DFT results

Within DFT (r2SCAN), Sr3Al4Si2 (space group C2/m) is found to have an interband ε2 (0.5 eV) of 16, an interband ε2 (0.75 eV) of 11, an interband ε2 (1 eV) of 10, an interband ε2 (1.25 eV) of 7.1, an interband ε2 (1.5 eV) of 7.5 and an interband ε2 (2 eV) of 14.
Within DFT (r2SCAN), intermetallic CaAgGa$_3$ (space group Cmcm) is found to have an interband ε2 (0.5 eV) of 65, an interband ε2 (0.75 eV) of 49, an interband ε2 (1 eV) of 37, an interband ε2 (1.25 eV) of 29, an interband ε2 (1.5 eV) of 22 and an interband ε2 (2 eV) of 16.
Within DFT (r2SCAN), intermetallic Zr$_2$FeAg (space group P4/mmm) is found to have an interband ε2 (0.5 eV) of 76, an interband ε2 (0.75 eV) of 49, an interband ε2 (1 eV) of 32, an interband ε2 (1.25 eV) of 26, an interband ε2 (1.5 eV) of 18 and an interband ε2 (2 eV) of 17.
the lanthanum yttrium cobalt phosphide LaYCo$_4$P$_4$ (space group P4/mmm) was studied in DFT (r2SCAN), where its interband ε2 (3 eV) equals 9.9 and its interband ε2 (5 eV) equals 9.6.